Within rVV10, BiAs5S2Te7 (Cm) (remark: without LO-TO splitting) is found to have a highest Γ-point phonon frequency of 284 cm-1.

Within r2SCAN+rVV10, P63/mmc WSe2(0001) on F-43m GaSb(111)A is found to have a work of separation (WoS) of 0.33 J/m², a shortest nearest-neighbour distance across the interface of 3.42 Å and an interfacial dipole shift of -0.11 eV.